DFT results

Calculations on a magnesium dopant on a scandium site (Mg_Sc) in Sc2S3 (space group Fddd) with derived from HSE06, and from the study of a defect (r²SCAN, against HSE06's band edges, with one trapped carrier's self-interaction removed) yield an impurity acceptor level depth, measured from the closest band edge of 0.20 eV.